Compound	Space group	System	Functional	Lattice thermal conductivity κL of an individual 100 nm crystallite along the a axis [W/m·K]	b-axis lattice thermal conductivity of a single 100 nm grain [W/m·K]	Phonon thermal conductivity in the c direction inside one 100 nm grain [W/m·K]
Sm3WO6(BO3)	P63	at 300 K	r²SCAN	2.1	2.1	2.4